Simulation summary

Crystal & Space group & Method & Formation energy from the elements [eV/atom] \\
\hline
Cs2 F6 Fe1 Li1 & Pnnm & r2SCAN+U & -2.96 \\
B2 O8 Sn4 Zn1 & P-4 & DFT-r2SCAN & -1.71 \\
Ni3 O6 Pb1 & R3 & r2SCAN+U & -1.00 \\
Rb3WN3 & C2/m & DFT-PBE & -0.31 \\
Ge3 K2 Lu1 Zn3 & P3m1 & DFT-PBEsol & -0.25 \\
Al1 Be4 Ti1 & F-43m & DFT-r2SCAN & -0.07 \\
Br1 La2 Os2 & R-3m & DFT-PBE & -0.69 \\
Au2 Ba1 Se2 & Pnma & r2SCAN+rVV10 & -0.97 \\
ordered LiI0.75Br0.25 & Pm-3m & DFT-PBEsol & -1.43 \\
Si4 Ta1 W1 & P4/mmm & DFT-PBE & -0.37 \\
Hf1 Na1 O6 Sb1 Sr1 & F-43m & DFT-r2SCAN & -2.71 \\
Ca1 F6 Li2 Mn1 & R3 & r2SCAN+U & -3.38 \\